Calculations on CoNi2As4 [C2/m] with DFT (r2SCAN) yield a ρ × λ (worst axis) of 27.4 ×10⁻¹⁶ Ω m². Calculations on MgCdTeS [Pm, no. 6] with hybrid DFT (HSE06) yield a calculated direct band gap of 1.901 eV.